orthorhombic IrPt<sub>2</sub>Al<sub>3</sub> (space group Cmmm) by PBEsol → formation energy -0.91 eV per atom
fcc Co(100)/tetragonal AlInP<sub>2</sub>(001) [zincblende (100)] junction by r²SCAN+rVV10 (remark: this method failed a lab check: work of separation) → work of separation 2.37 J/m²
tetragonal Cs<sub>3</sub>AuCl<sub>2</sub> (space group I4/mmm) by r2SCAN (remark: without LO-TO splitting) → highest zone-center phonon 115 cm⁻¹
trigonal NaFeO<sub>6</sub>I (space group P312), external pressure of 5 GPa by PBEsol → largest spin moment on one atom 1.673 μB
monoclinic CaZn<sub>2</sub>(O<sub>2</sub>)(PO<sub>4</sub>)<sub>2</sub> (space group C2/c) by HSE06 → sizes of the largest moments within atomic spheres (O) 0.56 μB
rhombohedral Hf<sub>6</sub>ON (space group R-3) by r2SCAN → surface energy of the lowest termination of the easiest face 1.59 J/m², work function of the lowest termination of the easiest face 3.87 eV
tetragonal SrPd<sub>2</sub>AlSn (space group P4/nmm) by r2SCAN → states at the Fermi level per eV per atom of its element (Sr 4d) 0.57, states at the Fermi level per eV per atom of its element (Pd 4d) 0.27, states at the Fermi level per eV per atom of its element (Al 3p) 0.78, states at the Fermi level per eV per atom of its element (Sn 5s) 0.062, states at the Fermi level per eV per atom of its element (Sn 5p) 0.63
tetragonal Tl<sub>2</sub>CdSiTe<sub>4</sub> (space group I-42m) by r2SCAN → density 6.72 g/cm³, cohesive energy 2.74 eV/atom; vs observed: density = 7.075 g/cm³ (tetragonal, X-ray density)
tetragonal Rb<sub>6</sub>Au<sub>4</sub>F (space group P4/mnc) by r2SCAN → states at the Fermi level 0.35 per eV per atom
GaPO4 (space group C2221), (101) surface by r2SCAN (remark: perhaps lowered by a distortion) → surface energy 0.94 J/m²
monoclinic Rh<sub>5</sub>NiIn<sub>6</sub> (space group P2/m), neutral Ni<sub>In</sub> defect (next to 6 In, 2 Ni and 6 Rh), 24 atoms per supercell, pure elements as reference by optB88-vdW (remark: doubtful: it includes the strain energy of another functional's geometry) → formation energy 0.66 eV
Cr1 Mn1 O5 Y1 (space group P21/c) by r²SCAN+U → electron mass (at 9° from [101]) 6.3 m_e, electron mass (along b) 9.5 m_e, electron mass (at 13° from [10−1]) 12 m_e
Ti<sub>2</sub>Cr<sub>2</sub>AlC<sub>3</sub> MAX phase, double counting: fixed, bands: pbesol, kelvin: 600 by PBEsol+DMFT at 600 K with a fixed double counting → magnetic ions' share of the states at the poorer edge of the gap by DMFT, taken as 0 if there is no gap or a wide band sets it 0.00 %
orthorhombic K<sub>2</sub>NaGaP<sub>2</sub> (space group Ibam), temperature: 300 K by r²SCAN+rVV10 → lattice thermal conductivity (a) 2.5 W/(m K), lattice thermal conductivity (b) 1.7 W/(m K), lattice thermal conductivity (c) 3.6 W/(m K)
trigonal SrMg<sub>2</sub>P<sub>2</sub> (space group P-3m1), temperature: 300 K by r2SCAN → lattice thermal conductivity within one 100 nm grain (a) 5.1 W/(m K), lattice thermal conductivity within one 100 nm grain (b) 5.1 W/(m K), lattice thermal conductivity within one 100 nm grain (c) 3.3 W/(m K)
cubic Hf<sub>3</sub>ZrN (space group Pm-3m) by TPSS → density of states within about 0.2 eV of the Fermi level 0.864 states/eV per atom
rhombohedral Ti<sub>3</sub>Nb<sub>3</sub>Pt<sub>2</sub> (space group R32) by revTPSS → volume 16.3 Å³ per atom
wurtzite-derived Mg2SbN3 (space group Cmc21) by r2SCAN → electron effective mass 0.25 electron masses
monoclinic Na<sub>3</sub>PuI<sub>6</sub> (space group C2) by HSE06 → calculated least direct gap 3.00 eV
C17H12N6O3S2 (space group C2/c) by r²SCAN+rVV10 → mean Bader charge (C) 0.43 e, mean Bader charge (H) 0.10 e, mean Bader charge (O) -1.16 e, mean Bader charge (N) -0.93 e, mean Bader charge (S) 0.29 e
rhombohedral Ba<sub>6</sub>Sr<sub>8</sub>Ni (space group R-3), (0001) face, 13.9 Å thick film by MACE-MPA-0 (machine-learned potential) → surface energy 0.24 J/m²
cubic La<sub>21</sub>Mn<sub>8</sub>C<sub>12</sub>Sb<sub>7</sub> (space group Fm-3m) by r2SCAN → states at Fermi level with spin-orbit coupling 0.50 per eV per atom
hexagonal Mn5Si3 (space group P63/mcm) by r2SCAN → interband ε2 (3 eV) 12, interband ε2 (5 eV) 7.9
hexagonal NbVSe<sub>2</sub> (space group P6<sub>3</sub>/mmc) by r²SCAN+rVV10 → volume 17.6 Å³ per atom